Compound	Space group	System	Theory	Result
ordered Cd₀.₂Zn₀.₈Se	R3m	Al substitutional on Zn, site 3a at 0 0 0.2	HSE	charge-state transition level (1+/0) referenced to the VBM 1.89 eV; charge-state transition level (1+/0) under the CBM 0.02 eV
Ba₂HfNbO₆	Fm3̄m	+3% biaxial strain in the (111) plane	HSE12	theoretical band gap 0.00 eV